{"compound": "stannite CuZn2GaSe4", "space_group": "No. 121", "system": "n-type carriers", "method": "r2SCAN+SOC", "900 K Seebeck coefficient when doped to 1e+18 carriers per cubic centimeter [μV K⁻¹]": -364, "900 K Seebeck coefficient when doped to 1e+19 carriers per cubic centimeter [μV K⁻¹]": -182, "900 K Seebeck coefficient when doped to 1e+20 carriers per cubic centimeter [μV K⁻¹]": -68}
{"compound": "MgTiN2", "space_group": "No. 141", "method": "DFT-r2SCAN", "bulk elastic modulus [GPa]": 231}
{"compound": "MoSe2Cl12", "space_group": "No. 43", "method": "r2SCAN+U+rVV10", "average Bader volume of Mo [Å³]": 12.4, "average Bader volume of Se [Å³]": 14.4, "average Bader volume of Cl [Å³]": 28.5}
{"compound": "cubic Laves phase YPt2", "method": "DFT-r2SCAN", "closest Pt–Pt contact distance [Å]": 2.70, "first-neighbor distance r(Y–Pt) [Å]": 3.17}
{"compound": "Ti2MnCu", "space_group": "No. 123", "method": "DFT-r2SCAN", "interband imaginary permittivity ε″ at 3 eV": 14, "interband imaginary permittivity ε″ at 5 eV": 9.0}
{"compound": "LiI(110) grown on Si2CN4(100)", "method": "r2SCAN+rVV10", "interfacial work of separation [J/m^2]": 0.491, "d_min (film–substrate) [Å]": 1.98, "interface dipole [eV]": -0.213}
{"compound": "cubic PbTiO3(100)/SnF3(100) stack", "method": "r2SCAN+rVV10 with HSE06 band edges", "VBM of PbTiO3 relative to SnF3 [eV]": -0.0481, "CBM of PbTiO3 relative to SnF3 [eV]": -1.31}
{"compound": "CaYCuTe3", "space_group": "No. 11", "system": "n-type carriers", "method": "r2SCAN+SOC", "remark": "The undoped crystal's own electrons and holes change the coefficient by 10 μV/K or more up to 10¹⁸ per cm³ at 600 K and up to 10¹⁹ at 900 K, and the second set's often at heavier doping and lower temperature too. Those values hang on the gap, and on giving electrons and holes the same relaxation time. r2SCAN usually makes a gap too narrow. HSE06 gives these bands a gap of 0.92 eV", "peak τ-scaled power factor σS²/τ at 300 K [×10¹⁰ W/(m K² s)]": 5.8, "peak τ-scaled power factor σS²/τ at 600 K [×10¹⁰ W/(m K² s)]": 11, "peak τ-scaled power factor σS²/τ at 900 K [×10¹⁰ W/(m K² s)]": 17}
{"compound": "PaCl5", "space_group": "No. 15", "method": "r2SCAN+rVV10 shifted to the HSE06 gap", "refractive index n for 589 nm light polarised at 10° to the c axis": 1.96, "RI at 589 nm (along b)": 1.98, "n (λ = 589 nm, E nearly ⊥ bc)": 1.99}
{"compound": "amorphous Ta50La31Hf19 oxide", "method": "r2SCAN+rVV10", "remark": "a learned potential made the glass", "density ρ [g/cc]": 7.64}
{"compound": "HgSb2", "space_group": "No. 164", "method": "RPA on RPBE's orbitals, for r2SCAN's lowest face", "γ_RPA [J/m^2]": 0.31}
{"compound": "CdMg2S2Se", "space_group": "No. 44", "method": "r2SCAN+D4", "wavenumber of the lowest-lying optical phonon at the Brillouin zone centre (negative if imaginary) [1/cm]": 65.89, "average electronic part of the relative permittivity": 4.473, "long-wavelength refractive index n∞ averaged over polarisation directions": 2.115}
{"compound": "ZrMo2O8", "space_group": "No. 164", "system": "hole carriers", "method": "r2SCAN+SOC", "300 K Seebeck coefficient when doped to 1e+18 carriers per cubic centimeter [μV K⁻¹]": 779, "300 K Seebeck coefficient when doped to 1e+19 carriers per cubic centimeter [μV K⁻¹]": 581, "300 K Seebeck coefficient when doped to 1e+20 carriers per cubic centimeter [μV K⁻¹]": 383, "300 K Seebeck coefficient when doped to 1e+21 carriers per cubic centimeter [μV K⁻¹]": 190}
{"compound": "CsLiZrF6", "space_group": "P312", "system": "-1.5% biaxial strain in the (0001) plane", "method": "evGW0@r2SCAN", "theoretical minimum direct band gap [eV]": 11.05}
{"compound": "Mo3As5", "space_group": "No. 6", "method": "r2SCAN+rVV10", "maximum local moment m_max [μ_B]": 0.36, "magnetic polarization J [T]": 0.00, "Fermi-level spin polarization magnitude [%]": 0.00, "FM stabilisation energy against the most favourable competing order [meV per magnetic atom]": -5}
{"compound": "SrCuZnF6", "space_group": "No. 5", "method": "r2SCAN+U", "net magnetic moment μ [μ_B/atom]": 0.11}
{"compound": "Sr2Pd3Ga", "space_group": "No. 194", "method": "DFT-r2SCAN", "interband imaginary permittivity ε″ at 0.5 eV": 53, "interband imaginary permittivity ε″ at 0.75 eV": 43, "interband imaginary permittivity ε″ at 1 eV": 26, "interband imaginary permittivity ε″ at 1.25 eV": 18, "interband imaginary permittivity ε″ at 1.5 eV": 18, "interband imaginary permittivity ε″ at 2 eV": 13}
{"compound": "Tl3GdS3", "space_group": "No. 11", "method": "r2SCAN+rVV10", "n-type DOS effective mass [m0]": 0.54, "300 K effective density of conduction-band states NC [cm⁻³]": 1e+19, "spacing of the two lowest conduction bands in the spin channel of the CBM [eV]": 0.00, "hole mass [m0]": 0.50, "hole density-of-states effective mass [m0]": 0.93, "valence-band effective DOS at 300 K [cm⁻³]": 2.3e+19}
{"compound": "NdAlO3", "space_group": "No. 167", "method": "BLYP", "cell parameter a [Å]": 5.435, "lattice parameter c [Å]": 13.136, "measured": "a = 5.339, c = 12.999 Å (trigonal)"}
{"compound": "Ca3LaP2N", "space_group": "No. 71", "system": "n-type carriers", "method": "r2SCAN+SOC", "remark": "The undoped crystal's own electrons and holes change the coefficient by 10 μV/K or more up to 10¹⁸ per cm³ at 900 K, and the second set's often at heavier doping and lower temperature too. Those values hang on the gap, and on giving electrons and holes the same relaxation time. r2SCAN usually makes a gap too narrow. HSE06 gives these bands a gap of 1.41 eV", "maximum power factor per unit relaxation time (PF/τ) for Seebeck magnitudes ≥ 100 μV/K at 300 K [×10¹⁰ W/(m K² s)]": 3.4, "maximum power factor per unit relaxation time (PF/τ) for Seebeck magnitudes ≥ 100 μV/K at 600 K [×10¹⁰ W/(m K² s)]": 10, "maximum power factor per unit relaxation time (PF/τ) for Seebeck magnitudes ≥ 100 μV/K at 900 K [×10¹⁰ W/(m K² s)]": 27}
{"compound": "YMnFeGe2", "space_group": "No. 119", "system": "+1.5% (001) biaxial strain", "method": "DFT-PBEsol", "cell parameter a [Å]": 3.946, "lattice parameter c [Å]": 10.32, "density ρ [g/cc]": 7.131, "average nearest-neighbor distance [Å]": 2.507, "distance from iron to the closest atom in its first coordination shell [Å]": 2.367, "maximum first-shell Fe–neighbour separation r_max [Å]": 2.367}
{"compound": "ZrZnAl2", "space_group": "No. 123", "method": "SCAN+rVV10", "average DOS within approximately ±0.2 eV of the Fermi level [states/eV per atom]": 0.241}
{"compound": "WMo11", "space_group": "No. 71", "method": "DFT-r2SCAN", "number of 5d electrons per tungsten atom in filled states": 4.8, "centroid of the occupied W 5d PDOS (EF = 0) [eV]": -3.08, "number of 4d electrons per molybdenum atom in filled states": 5.1, "centroid of the occupied Mo 4d PDOS (EF = 0) [eV]": -3.00}
{"compound": "Fe2CoSi", "space_group": "No. 47", "method": "DFT-r2SCAN", "density ρ [g/cc]": 7.52}
{"compound": "Ta11W5", "space_group": "Pm", "method": "r2SCAN+rVV10, for the best-conducting or the mean polarisation", "remark": "above a zero of ε1 at 1.88 eV that is too damped to count", "lowest plasmon energy (best-conducting or mean polarization) [eV]": 23.52}
{"compound": "BaAgAuSnSe4", "space_group": "No. 5", "system": "at a temperature of 300 K", "method": "r2SCAN+rVV10", "κL ∥ a (within one 100 nm grain) [W/(m·K)]": 0.57, "b-axis κph within one 100 nm crystallite [W/(m·K)]": 0.43, "lattice thermal conductivity along the c axis within a single 100 nm grain [W/(m·K)]": 0.74}
{"compound": "Tl2GeTe", "space_group": "No. 122", "method": "DFT-r2SCAN", "density ρ [g/cc]": 7.172, "average nearest-neighbor distance [Å]": 2.763, "cell parameter a [Å]": 6.526, "lattice parameter c [Å]": 13.24, "mean bond length between the Tl site and its 4 nearest neighbours [Å]": 2.851}
{"compound": "Ba2ScBiSn2O9", "space_group": "No. 65", "method": "DFT-r2SCAN", "median photon energy hν for optical transitions [eV]": 7.106}
{"compound": "Ba2SrWO6", "space_group": "No. 12", "system": "La incorporated on the Sr sublattice (La_Sr)", "method": "r2SCAN with HSE06 band edges", "remark": "further charges may be stable", "no-phonon line energy for hole trapping by the defect in charge state 0 [eV]": 3.93, "E_rel (h⁺ capture at q = 0) [eV]": 0.85, "average phonon energy ⟨ħω⟩ for hole trapping at a defect of charge 0 [meV]": 79, "lower-bound estimate of the Huang–Rhys parameter S for hole trapping in charge state 0": 10.8, "classical activation energy for non-radiative capture of a hole by the defect with charge 0 [eV]": 2.78, "peak emission energy Eem for hole capture at charge 0 (if radiative) [eV]": 3.08}
{"compound": "LaPtAs", "space_group": "No. 109", "method": "DFT-HSE06", "bulk elastic modulus [GPa]": 115}
{"compound": "WMoPtAl", "space_group": "No. 216", "method": "DFT-HSE06", "remark": "without LO-TO splitting", "maximum zone-center phonon frequency (no LO-TO splitting) [1/cm]": 298}
{"compound": "AgAlSiS4", "space_group": "I-4", "method": "DFT-r2SCAN", "wavenumber of the lowest-lying optical phonon at the Brillouin zone centre (negative if imaginary) [1/cm]": 66.64, "Tr(κL)/3 at 300 K [W/(m·K)]": 2.706, "phonon thermal conductivity κph in the plane normal to c at 300 K [W/(m·K)]": 2.772, "c-axis lattice thermal conductivity at 300 K [W/(m·K)]": 2.572, "isotropic average of the lattice thermal conductivity tensor at 300 K in the absence of isotopic disorder [W/(m·K)]": 2.717}